Formula, Symmetry, Functional, Result
Ir₃Sn₂Ge₂, C2/m, DFT-r2SCAN, 5d-projected electron count per Ir site in the occupied bands 8.1; DOS-weighted average of E − EF over occupied Ir 5d states -2.89 eV; 5s-projected electron count per Sn site in the occupied bands 1.4; DOS-weighted average of E − EF over occupied Sn 5s states -7.56 eV; 5p-projected electron count per Sn site in the occupied bands 2.4; DOS-weighted average of E − EF over occupied Sn 5p states -3.77 eV
SrTi2F11, P-1, DFT-r2SCAN, modulus of rigidity (G) 20.5 GPa; Young's modulus 50.2 GPa; Poisson's ratio ν 0.22; ρ 3.21 g/cm³; hydrostatic bulk modulus 26.8 GPa; universal anisotropy factor AU 0.85